Computed values

Within r²SCAN+rVV10, F5 Hg2 Si1 in P2_1/m, no. 11 is found to have a magnetic moment of 0.00 μB per formula unit.